Computed values

NaLiV2O6 in C2/c was studied in PET-OMat-S (machine-learned potential), where its unit-cell volume equals 576.5 Å³, its number of formula units Z equals 4 and its volume per atom equals 14.41 Å³.

Within r²SCAN, In3AlN3As in Cm is found to have a unit-cell volume (Z = 2) of 265.9 Å³ and a volume per atom of 16.62 Å³.

Sc2Sb2SeSTe4 in Imm2 was studied in GGA-PBEsol, where its unit cell volume equals 538.1 Å³ and its number of formula units Z equals 2.

Within r²SCAN+SOC, VMoB2 in Pmc21 is found to have a unit cell volume (8 atoms) of 77.40 Å³ and a volume per atom of 9.676 Å³.

Within r²SCAN+D3(BJ), AuAlSeS in Pma2 is found to have a unit cell volume of 189.4 Å³ and a number of atoms in the cell of 8.

Cu4InP10 in R3m was studied in r²SCAN, where its conventional cell volume (hexagonal axes, 45 atoms) equals 815.4 Å³ and its volume per atom equals 18.12 Å³.

Within PET-OMAD-S (machine-learned potential), ScTaAlGaSi2 in C2 is found to have a volume of the conventional unit cell (12 atoms) of 191.8 Å³.

Within r²SCAN+rVV10, In2SnF4 in I4/mmm is found to have a unit cell volume of 251.4 Å³ and a number of formula units Z of 2.

Within r²SCAN, Li2PdF5 in I4/m is found to have a unit cell volume of 189.6 Å³ and a number of formula units Z of 2.

Within HSE06, Al4AsSbBi2 in P2/m is found to have a unit cell volume of 185.4 Å³, a number of formula units Z of 1 and a volume per atom of 23.18 Å³.

Within r²SCAN, MgPtSi in Pnma is found to have a unit cell volume of 191.6 Å³ and a number of atoms in the cell of 12.

Within r²SCAN+U, K3ThU2O9 in P3m1 is found to have a volume of the unit cell of 249.3 Å³ and a number of atoms in the cell of 15.

VSb in Cmcm was studied in r²SCAN, where its unit cell volume equals 168.5 Å³ and its number of atoms in the cell equals 8.

HfRh in Pnma was studied in r²SCAN, where its unit cell volume equals 141.1 Å³, its number of atoms in the cell equals 8 and its volume per atom equals 17.64 Å³.

Within GGA-PBEsol, NaLiTa2Se6 in Cmmm is found to have a volume of the conventional unit cell of 455.4 Å³, a number of formula units Z of 2 and a volume per atom of 22.77 Å³.

MgZn2Ga in P4/mmm was studied in r²SCAN, where its unit cell volume equals 64.96 Å³ and its number of atoms in the cell equals 4.

Within r²SCAN+rVV10, CaAcTeI3 in P21/m is found to have a volume of the unit cell (Z = 2) of 465.7 Å³.

Within r²SCAN+U, NiCoF6 in C2/c is found to have a unit-cell volume (Z = 4) of 377.9 Å³.

3R-GaSe was studied in vdW-DF-C09, where its volume of the unit cell (hexagonal axes) equals 292.9 Å³ and its number of atoms in the cell equals 12.

Within r²SCAN, CaPdAgSn in F-43m is found to have a conventional cell volume of 322.7 Å³ and a number of formula units Z of 4.

Within revPBE0+SOC, Cs2SnF6 in P-3m1 is found to have a unit cell volume (Z = 1) of 196.9 Å³.

D022 TaAl3 was studied in mBEEF, where its cell volume V equals 123.1 Å³, its number of formula units Z equals 2 and its volume per atom equals 15.39 Å³.

LiAg3 in I4/mmm was studied in PET-MAD-S 1.6 (machine-learned potential), where its unit-cell volume (Z = 2) equals 133.0 Å³.

In in Pa-3 was studied in GGA-PBEsol, where its unit-cell volume equals 209.6 Å³ and its number of atoms in the cell equals 8.